We ran r2SCAN+rVV10 with HSE06 band edges on Bi on Pb's site in PbIBr in Pnma (remark: further charges may be stable) and found that its zero-phonon line for hole capture in charge state -1 is 2.33 eV, its Franck-Condon shift d_FC for capture of a hole by a center of charge -1 is 0.92 eV, its mean phonon energy E_ph for capture of a hole by the -1 charge state is 9 meV, its lower-bound Huang-Rhys factor for capture of a hole by the defect with charge -1 is 100.5, its classical barrier height E_b for nonradiative h⁺ capture at q = -1 is 0.54 eV and its luminescence band maximum for radiative capture of a hole by the defect with charge -1 is 1.41 eV.
We ran r²SCAN on Hf2WB6 in R-3m and found that its bulk modulus is 280 GPa.
When Li6PS5I in Cc is calculated with r²SCAN, the P–S nearest-neighbor distance is 2.05 angstrom, the Li–S nearest-neighbor distance is 2.34 angstrom and the Li–I nearest-neighbor distance is 2.94 angstrom.
When NiIrSn2 in P-3m1 is calculated with r²SCAN, the heat of formation is -0.25 eV/atom.